MgAl₂GeN₄ [I4̄2m], element: Mg by an NMR calculation (GIPAW in PBEsol) => largest span of ²⁵Mg's shielding 7.6 ppm